DFT results

Ge3O11Sr3Ti2 (Cmmm); r2SCAN; magnetic moment 0.00 μB per formula unit